Cu₃SnSe₃S (Cm, No. 8)
functional: r2SCAN
Cu 3d orbital occupancy per atom: 9.7
Cu 3d-band center vs. E_F (occupied states): -2.15 eV
Sn 5s orbital occupancy per atom: 1.3
Sn 5s-band center vs. E_F (occupied states): -8.24 eV
Sn 5p orbital occupancy per atom: 2.0
Se 4p orbital occupancy per atom: 4.7